* C12H8CaN2O6 (P21/c): r²SCAN+rVV10 shifted to the HSE06 gap principal refractive index at 589 nm (35° from a) 1.55, index of refraction along b at a wavelength of 589 nm 1.98, refractive index at 589 nm at 51° to the c axis 2.20
* YScV2O8 (I-4m2): r²SCAN shifted to the HSE06 gap ordinary index n$_{o}$ at 589 nm (E ⊥ c) 2.08, n$_{c}$(589 nm) 2.28
* Fr2CdS2 (Ibam): r²SCAN+rVV10 shifted to the HSE06 gap a-axis refractive index at 589 nm 2.13, index of refraction along b at a wavelength of 589 nm 2.13, n$_{c}$(589 nm) 2.20
* SrSc4Si5O17 (P21/m): r²SCAN shifted to the HSE06 gap index of refraction along b at a wavelength of 589 nm 1.74, refractive index at 589 nm at 25° to the c axis 1.76, principal refractive index at 589 nm (42° from a) 1.77